ThGeTe (I4/mmm); HSE06 with spin-orbit coupling; SOC-included electronic gap at the HSE06 level 0.00 eV; E_inv (HSE06, negative for inverted bands) -0.09 eV; topologically nontrivial band gap calculated with HSE06 0.00 eV
Ca4MnO5 (P4/nmm); r2SCAN+U; total magnetic moment per atom 0.00 μB per atom
LiBiCl4 (Cmmm); r2SCAN+rVV10; formation energy -1.49 eV/atom
AcH3 (Fm-3m); DFT (r2SCAN); formation energy -0.68 eV/atom